Simulation summary

monoclinic tin selenohypodiphosphate (Sn2P2Se6) in P2_1/c, #14, missing phosphorus atom, in the growth that favours it most by r2SCAN+rVV10 with HSE06 band edges (remark: further charges may be stable) => formation energy with Fermi level in mid gap 1.54 eV
orthorhombic CdZnS2 in Pna2_1, #33, missing zinc atom, in the growth that favours it most by r2SCAN with HSE06 band edges => formation energy with Fermi level in mid gap 1.81 eV
inverse spinel magnesium orthostannate in Imma, #74, lithium-on-magnesium substitution, site 4e at 0 0.25 0.64, in the growth that favours it most by r2SCAN with HSE06 band edges (remark: further charges may be stable) => formation energy with Fermi level in mid gap 1.08 eV
monoclinic Mg2Te2O7 in Cm, #8, fluorine-on-oxygen substitution, site 4b at 0.39 0.19 0.68, in equilibrium with the phases into which the crystal would decompose by r2SCAN with HSE06 band edges => formation energy with Fermi level in mid gap 1.07 eV
tetragonal Ba2GeSb4S10 in P4_2/mbc, #135, iron-on-antimony substitution, site 8h at 0.04 0.84 0, in the growth that favours it most by r2SCAN+rVV10 with HSE06 band edges => formation energy with Fermi level in mid gap 1.16 eV
orthorhombic CaAl4S7 in Pmn2_1, #31, lanthanum-on-calcium substitution, in the growth that favours it most by r2SCAN with HSE06 band edges (remark: further charges may be stable) => formation energy with Fermi level in mid gap -0.23 eV
tetragonal In2Se2S in I4_1md, #109, magnesium-on-indium substitution, in the growth that favours it most by r2SCAN+rVV10 with HSE06 band edges (remark: further charges may be stable) => formation energy with Fermi level in mid gap 0.96 eV
InAl4Sb5 in Imm2, interstitial Al, in the growth that favours it most by r2SCAN+rVV10 with HSE06 band edges => formation energy with Fermi level in mid gap 2.70 eV
orthorhombic Mg2SnGeN4 in Pmn2_1, #31, lithium-on-magnesium substitution, in equilibrium with the phases into which the crystal would decompose by r2SCAN with HSE06 band edges (remark: further charges may be stable) => formation energy with Fermi level in mid gap 1.85 eV
defect chalcopyrite HgAl2Se4 in I-4, interstitial H, in the growth that favours it most by r2SCAN with HSE06 band edges => formation energy with Fermi level in mid gap 1.03 eV
orthorhombic Hg2BeTe3 in Cmc2_1, #36, tellurium interstitial, in the growth that favours it most by r2SCAN+rVV10 with HSE06 band edges => formation energy with Fermi level in mid gap 1.93 eV
Sc6WO12 in R-3, F on O's site, site 18f at 0.02 0.22 0.39, in the growth that favours it most by r2SCAN with HSE06 band edges (remark: further charges may be stable) => formation energy with Fermi level in mid gap -0.76 eV
α-AgI3O8, fluorine-on-oxygen substitution, site 4c at 0.08 0.25 0.41, in equilibrium with the phases into which the crystal would decompose by r2SCAN with HSE06 band edges => formation energy with Fermi level in mid gap 0.95 eV
Na14Cd2O9 in P-3, interstitial O, in the growth that favours it most by r2SCAN with HSE06 band edges => formation energy with Fermi level in mid gap 0.81 eV
andalusite (Al2SiO5), erbium-on-aluminum substitution, site 4e at 0 0 0.24, in the growth that favours it most by r2SCAN with HSE06 band edges => formation energy with Fermi level in mid gap 2.14 eV
Cu2ZnSiSe4 in Pmn21, Al on Zn's site, in the growth that favours it most by r2SCAN with HSE06 band edges => formation energy with Fermi level in mid gap 0.88 eV
hexagonal zinc telluride (ZnTe) in P6_3mc, #186, hydrogen at an interstitial site, in the growth that favours it most by r2SCAN+rVV10 with HSE06 band edges => formation energy with Fermi level in mid gap 2.09 eV
trirutile magnesium bismuthate, nitrogen-on-oxygen substitution, site 4f at 0.3 0.3 0, in equilibrium with the phases into which the crystal would decompose by r2SCAN with HSE06 band edges => formation energy with Fermi level in mid gap 4.84 eV
α-neodymium metaborate, neodymium interstitial, in the growth that favours it most by r2SCAN with HSE06 band edges => formation energy with Fermi level in mid gap 6.48 eV
monoclinic YScO2Se in P2_1/m, #11, nitrogen-on-selenium substitution, in the growth that favours it most by r2SCAN with HSE06 band edges (remark: further charges may be stable) => formation energy with Fermi level in mid gap 3.46 eV
monoclinic Ba3Ca2Si2N6 in C2/c, #15, chromium-on-calcium substitution, in the growth that favours it most by r2SCAN with HSE06 band edges (remark: further charges may be stable) => formation energy with Fermi level in mid gap 2.15 eV
double perovskite barium magnesium tungstate, nitrogen-on-oxygen substitution, in the growth that favours it most by r2SCAN with HSE06 band edges => formation energy with Fermi level in mid gap 1.66 eV
rhombohedral CuAlP2Se6 in R3, #146, hydrogen at an interstitial site, in the growth that favours it most by r2SCAN+rVV10 with HSE06 band edges => formation energy with Fermi level in mid gap 1.43 eV
monoclinic Ca5(BO3)3F in Cm, #8, missing boron atom, site 2a at 0.35 0 0.68, in the growth that favours it most by r2SCAN with HSE06 band edges => formation energy with Fermi level in mid gap 2.43 eV